Calculations on LaMoB₃ (space group P2₁/m, no. 11) with r2SCAN yield a number of electrons in occupied 2p states per B atom of 2.4 and an occupied B 2p band centre relative to EF of -4.59 eV.
Calculations on Sr₂PtCuIn₄ (space group Amm2, no. 38) with r2SCAN yield a L* of 78, a CIE a* of -1, a colour coordinate b* of 0.00 and a metric chroma C*ab of 1.